Calculated properties

EAM (force field) run on CoNiPt2 [No. 2] finished: unit cell volume (4 atoms) = 51.15 Å³
r2SCAN meta-GGA run on B4Cd2Zr3 [No. 160] finished: unit cell volume (hexagonal axes) = 384.2 Å³, number of atoms in the cell = 27